First-principles data

r²SCAN gives Ti6Ni5Rh (C2/m) a conventional cell volume (Z = 2) of 325.2 Å³.
PBEsol predicts that Cs2Zn7CdP2As4 (No. 42) has a conventional cell volume (64 atoms) of 1434 Å³ and a volume per atom of 22.40 Å³.
r²SCAN gives Ru2Ir9Co (No. 123) a conventional cell volume (12 atoms) of 167.4 Å³.
PET-MAD-S 1.6 (machine-learned potential) gives Pb3Sn2Se2Te3 (I4mm) a unit cell volume (20 atoms) of 642.5 Å³ and a volume per atom of 32.12 Å³.
r2SCAN+rVV10 predicts that caesium hydride (No. 63) has a unit cell volume (Z = 4) of 225.4 Å³.
r²SCAN gives Sc14HfZr (No. 38) a unit cell volume of 786.6 Å³ and a number of formula units Z of 2.
r²SCAN gives CdSb2 (No. 33) a unit cell volume (12 atoms) of 432.0 Å³.
PBEsol predicts that Sn2Si3 (No. 12) has a cell volume V of 501.4 Å³ and a number of formula units Z of 4.